{"compound": "trigonal Br2F6Na3Ta", "space_group": "P-3, No. 147", "method": "r2SCAN+rVV10", "cell volume [Å³]": 221.8, "number of atoms in the cell": 12}
{"compound": "cubic intermetallic YScMn4", "space_group": "F-43m, No. 216", "method": "DFT-r2SCAN", "cell volume [Å³]": 452.4, "number of atoms in the cell": 24}